According to r²SCAN+rVV10, ordered Zr0.5Ti0.5Te2 (P2/m, monoclinic) has a bandgap calculated with spin–orbit coupling (SOC) of 0.00 eV.

According to r²SCAN+rVV10, Pu3Br3Cl4 (I-43d) has a bandgap calculated with spin–orbit coupling (SOC) of 0.00 eV.

At the DFT (r2SCAN) level, ordered Au7In0.5Al0.5 (Amm2, orthorhombic) shows a bandgap calculated with spin–orbit coupling (SOC) of 0.00 eV.

At the hybrid DFT (HSE06) level, Tl4La3YS8 (R-3m) shows a bandgap calculated with spin–orbit coupling (SOC) of 2.34 eV.